Computed values

Mn₂GeSe₄ [I4̄2m] | r2SCAN (remark: doubtful: it relaxed to a cell whose proportions differ from the given one's by over 8%) | cell volume V (Z = 2): 369.2 Å³ | volume per atom: 26.37 Å³